| Crystal | Symmetry | Case | Functional | Remark | Result |
|---|---|---|---|---|---|
| Ba2GaO3 | P-1 | - | r²SCAN | - | ΔHf -2.52 eV per atom |
| Hf2ON2 | I4/mmm | (112) surface, ending in Hf over ON2, from the bulk band edges | r²SCAN | - | surface IP 2.80 eV |
| Sc3MgCo2 | P4/mmm | - | r²SCAN | - | maximum ρλ over the transport axes 29.2 ×10⁻¹⁶ Ω m²; current spin polarization 88 % |
| BaIr4Ge6 | I-42m | neutral iridium vacancy defect, 33-atom cell, from the pure elements | r2SCAN+SOC | doubtful: it includes the strain energy of another functional's geometry | formation enthalpy 2.14 eV |
| SrCaAuP | F-43m | - | HSE | - | volume per atom 24.9 Å³ per atom |
| Rb2Li3I5 | C2/m | - | r2SCAN+rVV10 | - | theoretical band gap Eg 4.59 eV |
| Ca6ZrSe8(110) | Fm-3m | terminated by half a layer of Se over half a layer of Ca, half a layer of Se and Ca2ZrSe4, from the bulk band edges | r2SCAN+rVV10 | - | surface IP 5.15 eV |
| Y3Sc3C2 | C2/m | C2/m order with 61% unlike pairs | GGA-PBEsol | without LO-TO splitting | top zone-centre optical mode 463 cm-1 |
| zirconium(IV) selenide | R-3m | - | HSE06+SOC | - | intrinsic electrical conductivity divided by the relaxation time at 600 K 0.0078 ×10¹⁸ per Ω m s; intrinsic electrical conductivity divided by the relaxation time at 900 K 0.15 ×10¹⁸ per Ω m s |
| AuAlAt4 | I-4 | - | r2SCAN+rVV10 shifted to the HSE06 gap | - | ordinary index no at 589 nm (E ⊥ c) 2.64; refractive index n in the crystallographic c direction at λ = 589 nm 2.62 |
| RbCdSb | P63/mmc | - | MACE-MPA-0+D3(BJ) (machine-learned potential) | - | elastic stiffness c44 11.33 GPa; ν (Hill average) 0.260; polycrystalline longitudinal sound velocity 2.981 km s⁻¹; isotropic aggregate VS 1.698 km s⁻¹; Debye temperature from elastic wave velocities 170.3 K |
| Ba2MgO3 | C2/c | - | r²SCAN | - | square root of the per-axis mean-square displacement (MSD) of Ba at 0 K 0.038 Å; square root of the per-axis mean-square displacement (MSD) of Mg at 0 K 0.049 Å; square root of the per-axis mean-square displacement (MSD) of O at 0 K 0.065 Å |
| YPS | Pnma | - | r²SCAN | - | volume per atom 19.7 Å³ per atom |
| Ag5SbO5 | C2/m | - | r²SCAN | elastically unstable | ρ 7.80 g/cc |
| Gd3Cu2Ge4 | C2/m | - | r²SCAN | - | ΔHf -0.74 eV per atom |
| Ga3AlN4 | Cm | nitrogen self-interstitial | r2SCAN with HSE06 band edges | - | double donor level (+1/+2) above Ev 0.35 eV; double donor level (+1/+2) below Ec 3.38 eV; donor level (0/+1) above Ev 2.10 eV; donor ionization energy (0/+1) 1.63 eV; acceptor ionization energy (-1/0) 2.72 eV; acceptor level (-1/0) below Ec 1.01 eV |
| MgTa2O6 | Pbcn | interstitial H | r2SCAN with HSE06 band edges | - | ZPL for capture of a valence-band hole (initial charge state 0) 4.59 eV; Franck-Condon shift dFC for capture of a hole by a center of charge 0 0.98 eV; mean phonon energy ħω for hole capture at q = 0 83 meV; lower limit on the Huang–Rhys factor for hole capture by a center of charge 0 11.8; classical activation energy for non-radiative capture of a hole by the defect with charge 0 3.31 eV; PL peak position for radiative hole capture by the 0 charge state 3.61 eV |
| SnO(001)/Ca4Al6O13(100) stack | - | - | r2SCAN+rVV10 with HSE06 band edges | - | VBM of the film relative to the substrate 2.94 eV; CBM of the film relative to the substrate -2.41 eV |
| Sr3Ag4In4(001) | Immm | terminated by half a layer of SrAg2 over Sr | r²SCAN | - | azimuthally averaged tensile surface stress 0.2 N/m |
| La5Ni2Pd5 | C2/m | - | r²SCAN | - | shear modulus μ 15.4 GPa; Young's modulus 43.4 GPa; ν 0.41; ρ 8.10 g/cc; bulk modulus of elasticity 77.0 GPa; universal anisotropy index (5G_V/GR + KV/KR − 6) 1.1 |
| Ca2Al2O5 | Ima2 | neutral O vacancy, O-rich | r²SCAN | - | formation enthalpy 6.32 eV |
| Y4SnSe2 | Cmcm | - | r2SCAN+rVV10 | - | magnetic moment per atom 0.04 μB/atom |
| Cu2BaNb2O7 | I4/mmm | - | GGA-PBEsol | - | volume per atom 12.7 Å³ per atom |
| strontium titanium trioxide | R-3c | electron carriers | HSE06+SOC | - | (S²σ/τ)_max at T = 300 K 24 ×10¹⁰ W/(m K² s); (S²σ/τ)_max at T = 600 K 67 ×10¹⁰ W/(m K² s); (S²σ/τ)_max at T = 900 K 110 ×10¹⁰ W/(m K² s) |
| amorphous Y2O3 | - | H on O's site, mean over sites, Fermi level at the valence band's top, against H2 molecules and O2 molecules | HSE | this method failed its lab check; a learned potential made the glass | formation energy in charge state +1 1.12 eV; formation energy in charge state 0 5.65 eV; formation energy in charge state -1 10.39 eV |
| BaSrMg4 | F-43m | - | r²SCAN | - | shortest Mg–Mg bond length 3.26 Å; Ba–Mg nearest-neighbor distance 3.83 Å; Sr–Mg nearest-neighbor distance 3.83 Å |
| FeWN2 | P63/mmc | - | r²SCAN | - | volume per atom 9.8 Å³ per atom |
| Au2SbSe | Cm | - | r²SCAN | - | ε2^inter(0.5 eV) 25; ε2^inter(0.75 eV) 19; ε2^inter(1 eV) 15; ε2^inter(1.25 eV) 13; ε2^inter(1.5 eV) 12; ε2^inter(2 eV) 14 |
| PdNiF2(11-20) | R-3m | 8.6 Å film | GGA-PBEsol | - | E_surf 0.60 J/m² |
| Li2(BF4)F | I41/amd | electrons | r2SCAN+SOC | - | thermoelectric power (TEP) at 300 K with doping of 1e+18 per cubic centimetre -450 uV/K; thermoelectric power (TEP) at 300 K with doping of 1e+19 per cubic centimetre -256 uV/K; thermoelectric power (TEP) at 300 K with doping of 1e+20 per cubic centimetre -94 uV/K; thermoelectric power (TEP) at 300 K with doping of 1e+21 per cubic centimetre -22 uV/K |
| Sr8Pd2P | C2/m | - | r2SCAN+rVV10 | - | mean atoms-in-molecules (AIM) charge on Sr 0.91 e; mean atoms-in-molecules (AIM) charge on Pd -2.55 e; mean atoms-in-molecules (AIM) charge on P -2.15 e |
| Sc17Ir6MoO36 | P1 | - | r²SCAN | - | ρ 6.11 g/cc; E_compound − E_competing phases 122 meV per atom; cohesive energy per atom 6.58 eV per atom |